DFT results

[r²SCAN+rVV10] Sc2GeS (R-3m): formation energy = -1.55 eV per atom
[r²SCAN+rVV10] KTl2In3Br6 (C2/m): computed band gap = 2.04 eV
[a dielectric-dependent hybrid with spin–orbit coupling] β-Al1.5In0.25Ga0.25O3/β-AlGaO3 on β-Ga2O3(001): electron barrier from the first layer into the second = 0.008 eV, computed first layer's gap = 6.210 eV, computed second layer's gap = 6.044 eV
[HSE06+D3(BJ)] Ge3Ga3Sb3SeS2 (P31m): lowest optical phonon at the zone centre (negative if imaginary) = 55.53 cm⁻¹
[r²SCAN+rVV10 with HSE06 band edges] stannite-type Cu2ZnSiTe4, phosphorus on the silicon site (PSi): transition level above valence band (+1/0) = 0.40 eV, transition level below conduction band (+1/0) = 0.63 eV, transition level above valence band (0/-1) = 0.80 eV, transition level below conduction band (0/-1) = 0.23 eV
[DFT-LDA] Na2LiInBr6 (R3): computed band gap = 2.74 eV
[r²SCAN+U] double perovskite La2NiIrO6: net magnetic moment = 0.10 μB per atom
[r²SCAN+rVV10] elpasolite Cs2AgScBr6: highest NQR line (Br) = 66.4 MHz
[r²SCAN] La2Au4Sn3Ge (P-4m2): interband ε2 (0.5 eV) = 62, interband ε2 (0.75 eV) = 42, interband ε2 (1 eV) = 30, interband ε2 (1.25 eV) = 21, interband ε2 (1.5 eV) = 22, interband ε2 (2 eV) = 21
[r²SCAN] Ag5Zn4Sn (P4/mmm): permittivity at 633 nm (ε1) = -19, permittivity at 633 nm (ε2) = 11
[r²SCAN] TiPdSb (P-62m): electrons per atom (filled shells, Ti 3d) = 2.9, band centre from the Fermi level (filled shells, Ti 3d) = -1.72 eV, electrons per atom (filled shells, Pd 4d) = 9.4, band centre from the Fermi level (filled shells, Pd 4d) = -3.83 eV, electrons per atom (filled shells, Sb 5s) = 1.5, band centre from the Fermi level (filled shells, Sb 5s) = -10.79 eV
[r²SCAN] Ba3ZrF10 (Cmcm): gap slope with pressure = 9.3 meV/GPa, computed gap slope with log volume = -0.61 eV, computed least direct gap slope with log volume = -0.61 eV, hydrostatic bulk modulus = 65.1 GPa
[r²SCAN] Sc6MoO12 (R-3), self-trapped electron polaron: trapping energy = 0.73 eV, level below conduction band = 1.55 eV, distortion energy = 0.82 eV
[DD-r²SCANH] ordered MgBr0.5I1.5 (Pm), ε_[010] = +3%, uniaxial: computed band gap = 5.70 eV
[r²SCAN] NaZnMoO4(OH) (Pnma): energy above hull = 0.0 meV/atom, cohesive energy = 4.65 eV/atom, density = 3.99 g/cm³ [observed: density 3.965 g/cm³ (single crystal, calculated from lattice parameters, X-ray)]
[r²SCAN+rVV10] Rb2KMg2Cl7 (I4/mmm): electron mass (in the ab plane) = 0.40 m_e, electron mass (along c) = 0.52 m_e
[r²SCAN+rVV10] Th4GeAsSe2 (P2/m): interband ε2 (0.5 eV) = 43, interband ε2 (0.75 eV) = 24, interband ε2 (1 eV) = 10, interband ε2 (1.25 eV) = 6.1, interband ε2 (1.5 eV) = 5.2, interband ε2 (2 eV) = 4.7
[r²SCAN+rVV10 shifted to the HSE06 gap] As2OS2 (P-1): computed onset above band gap = 0.35 eV, onset of direct absorption at 10 per μm = 3.34 eV, direct absorption at 589 nm = 0.00 per μm, efficiency of an ideal solar cell 0.5 μm thick by direct absorption = 12.6 %
[r²SCAN+U] Cs3CrF7 (Pbam): effective density of valence states at 300 K = 1.6e+21 per cm³, distance to the next valence band of its spin = 0.00 eV, distance to the valence top of the other spin = 0.00 eV
[r²SCAN+rVV10] ZnBeTe2 (Pmn2_1), (100)-oriented surface, top layer ZnBeTe2, then ZnBeTe2, from the bulk band edges: surface ionization energy = 5.31 eV
[HSE] LaY3O6 (Ia-3), (111) surface, ending in 3 O over 6 O, from the bulk band edges: surface ionization energy = 6.42 eV
[r²SCAN] Hf5TiFe6 (Immm): nearest neighbours (Hf–Fe) = 2.64 Å, nearest neighbours (Ti–Fe) = 2.65 Å
[r²SCAN+U] Pu2O2Cl5 (Cmmm): volume = 26.8 Å³ per atom
[r²SCAN+rVV10] TaN(10-10) (P-6m2)/Te(10-10): shortest distance across = 2.70 Å, interface dipole = 0.602 eV